BaHPO4·H2O (P1, No. 1) / r²SCAN+rVV10 / density: 3.73 g/cm³ / cohesive energy: 4.85 eV/atom
wurtzite AlN, biaxial ε_∥ = +1%, (0001) plane / PBEsol / longitudinal speed of sound in a polycrystal: 10.40 km/s / transverse speed of sound in a polycrystal: 6.079 km/s / elastic Debye temperature: 913.7 K; vs experiment: unstrained AlN (P63mc): longitudinal speed of sound 10.72 km/s (ceramic, hot pressed, 1% porosity), transverse speed of sound 6.27 km/s (ceramic, hot pressed, 1% porosity); unstrained AlN (hexagonal, P63mc): Debye temperature 950 K (from elastic constants, from polycrystalline elastic constants)